DFT results

Crystal & Symmetry & Case & Method & Remark & Result \\
\hline
AgF6PdZn & C2/c, No. 15 & - & r2SCAN & - & C44 18.9 GPa; C55 14.9 GPa; C66 14.0 GPa; C15 -3.1 GPa; C25 8.9 GPa; C35 0.4 GPa \\
cubic cadmium(II) telluride & - & P-vacancy pair (P_Te–V_Te) & HSE06 & the host may rearrange around P_Te–v_Te(-1); shallow levels aren't counted & lowest stable charge state q_min -1 e \\